First-principles data

C₇H₆N₄O₄ (P1̄) by r2SCAN+rVV10 shifted to the HSE06 gap => refractive index n at 46° from [100] (λ = 589 nm) 1.63, refractive index (589 nm, 22° from c) 2.49, index of refraction at 589 nm along a principal axis tilted 39° from b 4.80